First-principles data

PdNiCl6 (R-3, no. 148) | DFT-HSE06 (remark: not the ground state) | net moment: 2.0 μB/formula unit
HoAu2 (I4/mmm, no. 139) | DFT-r2SCAN (remark: 4f moments left out) | total magnetic moment per formula unit: 0.00 μB
CrCo2 (Immm, no. 71) | DFT-r2SCAN (remark: another spin order may be lower) | net magnetic moment: 2.16 μB per formula unit
Cs4ZnGa2SnTe8 (Cc) | DFT-r2SCAN | total magnetic moment per formula unit: 0.00 μB
LaBiSb (P4/nmm, no. 129) | r2SCAN+rVV10 | total spin moment: 0.00 μB/formula unit
UPdAs2 (P4/nmm) | optB88-vdW (remark: another spin order may be lower) | magnetic moment: 1.24 μB per formula unit
CaIr4Zn2Ge2 (I4/mmm, no. 139) | DFT-r2SCAN | total magnetic moment: 0.00 μB per formula unit
Cs2NaSb (P63/mmc, no. 194) | r2SCAN+rVV10 | magnetic moment: 0.00 μB/formula unit
SrCo2NbN3 (Cmmm, no. 65) | DFT-r2SCAN (remark: the magnetic order is undecided) | magnetic moment: 3.68 μB per formula unit
MgNbCo2 (Fm-3m, no. 225) | DFT-r2SCAN | M_tot per f.u.: 0.00 Bohr magnetons
CrFe3Sb4 (P-3m1, no. 164) | TM (remark: other calculations of this phase find no net moment) | total spin moment: 5.29 μB per formula unit
Sr2LaAgF8 (I4/mmm, no. 139) | DFT-r2SCAN | total spin moment: 0.00 μB/formula unit
Mn2O3 (Cc, no. 9) | r2SCAN+U+rVV10 | total spin moment per formula unit: 8.0 μB
Cs8Ta7SbF48 (R3) | DFT-r2SCAN | net magnetic moment: 0.00 μB/formula unit
Co3NiPtCu3Al8 (Pmm2, no. 25) | DFT (LDA) | magnetic moment: 0.01 μB per formula unit
NiBr3 (R-3, no. 148) | rev-vdW-DF2 | total magnetic moment per formula unit: 1.0 μB